r²SCAN, quasi-harmonic to first order, at constant pressure, with the electrons' part, if any predicts that m-ZrO₂ has a r2SCAN-calculated heat capacity Cp at room temperature of 57.0 J/(mol K). In experiments on it, the heat capacity is 56.1 J/(mol K) (baddeleyite, 298 K).
r²SCAN predicts that orthorhombic CuS (Cmcm) has a hull distance of 8 meV atom⁻¹, an atomization energy per atom of 3.71 eV/atom, a density of states at the Fermi level of 0.28 per eV per atom, a γ_band of 1.32 mJ/(mol K²) and a crystal density of 4.74 g/cc. In experiments on CuS (P63/mmc), the cohesive energy is 670.2 kJ/mol (298.15 K, atomisation enthalpy at 298 K) and the density is 4.6 g/cm³ (288 to 298 K).
r²SCAN gives PdPt₂Ag₆ (C2/m) a hull distance of 69 meV atom⁻¹, an atomization energy per atom of 3.63 eV/atom, a density of states at the Fermi level of 0.33 per eV per atom, a γ_band of 7.02 mJ/(mol K²), a crystal density of 12.73 g/cc and a formation energy E_f calculated with spin–orbit coupling (SOC) of 0.008 eV/atom.
r²SCAN gives SrGd₂O₄ (Pnma) a C_V,m at 50 K of 32.2 J/(mol K), a C_V,m at 100 K of 77.0 J/(mol K), a C_V,m at 200 K of 128.1 J/(mol K), a C_V,m at 298 K of 149.8 J/(mol K), a C_V,m at 600 K of 167.3 J/(mol K) and a C_V,m at 1000 K of 172.2 J/(mol K).
r²SCAN gives Sr₂TaN₃ (C2/c) a C_V,m at 50 K of 31.8 J/(mol K), a C_V,m at 100 K of 68.4 J/(mol K), a C_V,m at 200 K of 104.4 J/(mol K), a C_V,m at 298 K of 121.8 J/(mol K), a C_V,m at 600 K of 140.4 J/(mol K) and a C_V,m at 1000 K of 145.8 J/(mol K).
r²SCAN predicts that RhPd2Cu (P4/mmm) has a hull distance of 58 meV atom⁻¹, an atomization energy per atom of 4.39 eV/atom, a density of states at the Fermi level of 0.58 per eV per atom, a γ_band of 5.52 mJ/(mol K²) and a crystal density of 11.33 g/cc.
PET-OMAD-S (machine-learned potential) gives ScAgSe₂ (P4̄2₁m) a lowest zone-center optical phonon frequency (negative if imaginary) of 53.20 cm⁻¹, an average linear thermal expansion coefficient at room temperature of 13.45 ppm/°C, an α_⊥c(300 K) of 28.03 ppm/°C, a linear thermal expansion coefficient parallel to the c axis at room temperature of -15.71 ppm/°C, an overall Grueneisen parameter (T = 300 K) of 1.307 and a constant-pressure heat capacity (Cp) at room temperature of 97.16 J/(mol K).
r²SCAN gives Zr₄AuC₂S (P6̄m2) a hull distance of 40 meV atom⁻¹, an atomization energy per atom of 6.70 eV/atom, a density of states at the Fermi level of 0.46 per eV per atom, a γ_band of 8.72 mJ/(mol K²), a crystal density of 7.87 g/cc and a formation energy E_f calculated with spin–orbit coupling (SOC) of -1.159 eV/atom.